{"compound": "orthorhombic MgZr3C", "space_group": "Cmcm", "method": "r²SCAN", "enthalpy of formation [eV/atom]": -0.39}
{"compound": "monoclinic Ca4IrAu", "space_group": "C2/c", "method": "r²SCAN", "enthalpy of formation [eV/atom]": -0.53}